formula, symmetry, system, theory, remark, result
RhSr4O6, R-3c, -, DFT-HSE06, -, calculated minimum vertical gap between the valence and conduction bands 1.47 eV
HfLaSbO5, P-4, -, r²SCAN+rVV10, -, formation energy from the elements -3.1 eV/atom
delafossite ScAgO2, -, valence-band holes, HSE06 with spin–orbit coupling, -, "Seebeck coefficient (1e+18 cm⁻³ doping, 300 K) 681 μV/K; Seebeck coefficient (1e+19 cm⁻³ doping, 300 K) 483 μV/K; Seebeck coefficient (1e+20 cm⁻³ doping, 300 K) 290 μV/K; Seebeck coefficient (1e+21 cm⁻³ doping, 300 K) 130 μV/K"
CrVF6, R-3, -, r²SCAN+U, -, effective density of states at the valence band edge at room temperature 2.6e+21 cm^-3; separation of the two highest valence bands in the VBM spin channel 0.00 eV
Hg2BiLiS4, I-42m, -, r²SCAN+rVV10, -, "sulfur 3p band centre (filled states only, valence band top at zero) -2.59 eV"
Rh(111)/TiO2(110) (rutile type) interface, -, -, r²SCAN+rVV10, -, equilibrium interfacial distance d0 1.79 Å
C8H8Cl2CuNO2, P-1, -, r²SCAN+rVV10, -, average electron effective mass 5.70 m0
4BS (tetrabasic lead sulfate), -, "native Pb interstitial, at the defect's most favorable μ limit", r²SCAN with HSE06 band edges, further charges may be stable, ΔEf(q = +2) with the Fermi energy at the VBM -1.73 eV; ΔEf(q = 0) with the Fermi energy at the VBM 3.08 eV
InNi2Ba, P63/mmc, -, DFT-r2SCAN, -, calculated bandgap energy 0.0 eV
MnCrAs2, Pnnm, -, DFT-r2SCAN, -, G 55.7 GPa; E-modulus 135 GPa; transverse contraction ratio 0.21; ρ_calc 6.22 g/cm^3; bulk modulus under hydrostatic loading 77.6 GPa; AU 0.32
Pt2TiS2Se4, P3m1, at a pressure of 4 GPa, PBEsol+DMFT, -, max. long-lived d moment (PM state) 0.139 μB; largest unscreened (instantaneous) d-shell local moment 1.462 μB; quasi-particle mass in units of the bare band mass 1.121
In9Rh2, P21/c, "(001) surface plane, 4.8 Å thick film", DFT-HSE06, -, calculated bandgap energy 0.0 eV